With r²SCAN, we obtain for BaRuZn3 [Imma, No. 74] a resistivity times mean free path along worst axis of 36.2 ×10⁻¹⁶ Ω m².
With r²SCAN, we obtain for Sr5MgIn4 [P4/mmm, No. 123] a resistivity times mean free path along worst axis of 24.6 ×10⁻¹⁶ Ω m².
Calculations on LiCa2Ge3 [Pnnm, No. 58] with r²SCAN yield a resistivity times mean free path along worst axis of 639 ×10⁻¹⁶ Ω m².
With r²SCAN, we obtain for BaCu4As2 [Cmmm, No. 65] a resistivity times mean free path along worst axis of 35.1 ×10⁻¹⁶ Ω m².
Calculations on Nb4MoSe10 [R3m, No. 160] with r²SCAN+rVV10 yield a resistivity times mean free path along worst axis of 493 ×10⁻¹⁶ Ω m² and a spin polarisation of current of 15 %.
Calculations on Chevrel-phase LaMo6Se8 with r²SCAN yield a resistivity times mean free path along worst axis of 94.0 ×10⁻¹⁶ Ω m² and a spin polarisation of current of -21 %.
Calculations on ScPd14In [P4/mmm, No. 123] with r²SCAN yield a resistivity times mean free path along worst axis of 14.3 ×10⁻¹⁶ Ω m².
With r²SCAN, we obtain for TaFe2B2 [I4/mmm, No. 139] a resistivity times mean free path along worst axis of 11.9 ×10⁻¹⁶ Ω m² and a spin polarisation of current of 21 %.